Calculations on Rb2CuFeF6 [I4/mmm] with r²SCAN yield a net moment per formula unit of 0.00 μB. With r2SCAN+rVV10, we obtain for In9S8 [R3m] a net moment per formula unit of 0.00 μB. With r²SCAN, we obtain for Cs2KCeCl6 [Fm-3m] a total spin moment of 1.0 μB/formula unit. With PBE+U, we obtain for gamma-NaFeO2 a total spin moment of 0.00 μB per formula unit. Calculations on Nb2RuCo3 [P6_3/mmc] with r²SCAN (remark: another spin order may be lower) yield a total spin moment of 4.52 μB per formula unit. Calculations on V6Ru5Pt [Cmmm] with r²SCAN yield a total magnetic moment per formula unit of 6.86 μB. Calculations on pilsenite (Bi4Te3) [R-3m] with r2SCAN+rVV10 yield a magnetic moment of 0.00 μB/formula unit. With r²SCAN, we obtain for Cs2TlH2 [R-3m] a magnetic moment of 0.00 μB per formula unit.